Calculated properties

orthorhombic Zn$_{3}$Cu [No. 59] | r²SCAN | C$_{abs}$/V of a small sphere in water (400–700 nm) 11 μm²/μm³ | C$_{abs}$/V of a small sphere in water (700–1350 nm) 3.9 μm²/μm³
tetragonal SnRh$_{4}$ZrMg$_{2}$ [No. 123] | r²SCAN | C$_{abs}$/V of a small sphere in water (400–700 nm) 15 μm²/μm³ | C$_{abs}$/V of a small sphere in water (700–1350 nm) 4.9 μm²/μm³
tetragonal In$_{6}$CdRb [No. 123] | r²SCAN | C$_{abs}$/V of a small sphere in water (400–700 nm) 15 μm²/μm³ | C$_{abs}$/V of a small sphere in water (700–1350 nm) 3.4 μm²/μm³
La3Rh4Zn7 [C2/m] | r²SCAN | C$_{abs}$/V of a small sphere in water (400–700 nm) 16 μm²/μm³ | C$_{abs}$/V of a small sphere in water (700–1350 nm) 5.0 μm²/μm³
CaPd [Pnma] | r²SCAN | C$_{abs}$/V of a small sphere in water (400–700 nm) 29 μm²/μm³ | C$_{abs}$/V of a small sphere in water (700–1350 nm) 5.8 μm²/μm³
hexagonal AuAgLa [No. 187] | r²SCAN | C$_{abs}$/V of a small sphere in water (400–700 nm) 37 μm²/μm³ | C$_{abs}$/V of a small sphere in water (700–1350 nm) 3.9 μm²/μm³
La3P [Pnma] | r²SCAN+rVV10 | C$_{abs}$/V of a small sphere in water (400–700 nm) 23 μm²/μm³ | C$_{abs}$/V of a small sphere in water (700–1350 nm) 4.5 μm²/μm³
hexagonal Pd$_{2}$CoZr$_{6}$ [No. 189] | r²SCAN | C$_{abs}$/V of a small sphere in water (400–700 nm) 15 μm²/μm³ | C$_{abs}$/V of a small sphere in water (700–1350 nm) 4.4 μm²/μm³
V2P [P-62m] | r²SCAN | C$_{abs}$/V of a small sphere in water (400–700 nm) 12 μm²/μm³ | C$_{abs}$/V of a small sphere in water (700–1350 nm) 2.9 μm²/μm³
hexagonal Sc$_{2}$Se [No. 194] | r²SCAN | C$_{abs}$/V of a small sphere in water (400–700 nm) 17 μm²/μm³ | C$_{abs}$/V of a small sphere in water (700–1350 nm) 6.5 μm²/μm³
cubic SnAg$_{4}$Ba [No. 216] | r²SCAN | C$_{abs}$/V of a small sphere in water (400–700 nm) 15 μm²/μm³ | C$_{abs}$/V of a small sphere in water (700–1350 nm) 3.1 μm²/μm³
tetragonal Sn$_{3}$Au$_{4}$La$_{2}$Ge [No. 115] | r²SCAN | C$_{abs}$/V of a small sphere in water (400–700 nm) 15 μm²/μm³ | C$_{abs}$/V of a small sphere in water (700–1350 nm) 5.8 μm²/μm³
orthorhombic Pt$_{2}$Fe [No. 63] | r²SCAN | C$_{abs}$/V of a small sphere in water (400–700 nm) 11 μm²/μm³ | C$_{abs}$/V of a small sphere in water (700–1350 nm) 3.6 μm²/μm³
RbPdTe [C2/m] | r²SCAN+rVV10 | C$_{abs}$/V of a small sphere in water (400–700 nm) 11 μm²/μm³ | C$_{abs}$/V of a small sphere in water (700–1350 nm) 12 μm²/μm³
tetragonal Zn$_{4}$Cu$_{4}$Hf [No. 139] | r²SCAN | C$_{abs}$/V of a small sphere in water (400–700 nm) 16 μm²/μm³ | C$_{abs}$/V of a small sphere in water (700–1350 nm) 3.8 μm²/μm³
cubic Ru$_{2}$MnAs [No. 225] | r²SCAN | C$_{abs}$/V of a small sphere in water (400–700 nm) 8.7 μm²/μm³ | C$_{abs}$/V of a small sphere in water (700–1350 nm) 4.4 μm²/μm³